compound  symmetry  system  method  remark  result
Ga2STe2  R-3m  -  r²SCAN  -  average DOS within approximately ±0.2 eV of the Fermi level 0.349 states/eV per atom
La2CoIr4As3  P-4m2  -  r2SCAN+SOC  -  m_orb(Co) for M ∥ c 0.064 μB; local orbital moment on Co for spin quantisation along the a axis 0.068 μB
WFe2Ba3O9  P63mc  -  r2SCAN+U  -  energy offset ΔE to the next same-spin valence band 0.00 eV
ZrSi2O6  C2/c  Si self-interstitial (Si(i)), under the most favorable growth conditions for the defect  r2SCAN with HSE06 band edges  -  defect formation energy at the valence band maximum (q = +4) -9.79 eV; defect formation energy at the valence band maximum (q = +2) -4.29 eV; defect formation energy at the valence band maximum (q = +1) 0.03 eV; defect formation energy at the valence band maximum (q = 0) 4.77 eV; defect formation energy at the valence band maximum (q = -1) 10.18 eV
γ-indium sulfide  -  -  r2SCAN+rVV10 shifted to the HSE06 gap  -  computed onset energy in excess of the band gap E_g 0.58 eV; energy at which direct absorption first reaches 10 per micrometre 3.29 eV; 589 nm absorption coefficient due to k-conserving transitions 2.4 per μm; ideal solar cell efficiency for a 0.5 μm thick absorber with direct absorption only 14.4 %
VTi2S3Se3  Cm  -  r2SCAN+D3(BJ)  doubtful: it includes the strain energy of another functional's geometry  heat of formation -1.15 eV/atom
AlInZnS4  I-4  -  r²SCAN  -  constant-volume specific heat (Cv, 298 K) 0.458 J g⁻¹ K⁻¹
CuPdCa3  R3  -  r²SCAN  -  atomic volume 26.4 A^3/atom
CH3Cl3Sn  Pnma  under +2.4% shear between [001] and [010]  rVV10  -  m_e* 0.67 m_e
UCr2Ba4S9  P321  -  r2SCAN+rVV10  -  computed band gap 0.72 eV
Ni2Se3  R-3m  in the Pd2Se3 lattice  PBEsol+DMFT  -  highest long-lived on-site d-electron moment in the paramagnetic (PM) phase 0.141 μB; highest instantaneous on-site magnetic moment of the d electrons 1.094 μB; quasi-particle mass in units of the bare band mass 1.308
CoCd3Ca3O8  R-3m  -  r2SCAN+U  -  magnetic moment 0.00 Bohr magnetons per atom
Ga3Co4Ge  P4/mmm  -  SevenNet-l3i5 (machine-learned potential)  -  lowest zone-centre optic mode frequency (negative when imaginary) 71.02 cm⁻¹
SnRh5Mg2Si2  P4/mbm  -  r²SCAN  -  imaginary part of the dielectric constant due to interband transitions at 3 eV 10; imaginary part of the dielectric constant due to interband transitions at 5 eV 8.0
C11H12N4O7S  P1  -  HSE06  -  computed band gap 2.57 eV
ordered In0.8Ga0.2P0.6Sb0.4  F222  -  HSE06  -  computed largest gap near E_F 0.517 eV; computed electronic gap between occupied and empty levels 0.517 eV
DyTlSe2  R-3m  -  r2SCAN+SOC  -  intrinsic Seebeck coefficient along the a axis at 900 K 164 μV/K; intrinsic Seebeck coefficient along the c axis at 900 K 627 μV/K
CuPd14Ni  Amm2  -  r²SCAN  -  ρλ along the worst axis 12.1 ×10⁻¹⁶ Ω m²; degree of transport spin polarisation 25 %
P63/mmc Er(0001) on P63mc BeO(0001)A  -  -  r2SCAN+rVV10 with HSE06 band edges  this method failed a lab check: a barrier's change between two metals on one substrate; 4f levels left out  Schottky barrier to the conduction band 3.42 eV; Schottky barrier to the valence band 6.17 eV
NaPrSe2O8  P-1  Na vacancy (V(Na))  r2SCAN with HSE06 band edges  further charges may be stable; 4f levels left out  (-1/0) level relative to the valence band maximum 1.48 eV; (-1/0) level's depth below the conduction band minimum 4.30 eV
K2SnCl4·H2O  Pnma  -  r²SCAN  -  ε(0) 9.9
PtVSe2Te2  Cm  UUD spin structure  HSE06+D3(BJ)  -  computed band gap 0.00 eV
Al3As2Sb  Immm  -  PBEsol  -  compression modulus 79 GPa
Mg2Zn3Si2O10  C2221  -  r²SCAN  -  heat of formation -2.25 eV/atom